{"formula": "L12 Pd3Fe", "xc": "r²SCAN", "magnetic moment per formula unit [μB]": 4.43}